Computed values

1. arsenic (As) [No. 166], gap: own, wavelength: 248, period: 100, width: 30, height: 150: Meep, on r2SCAN wire-grid extinction ratio at 248 nm 34.2 dB, wire-grid transmittance at 248 nm 45 %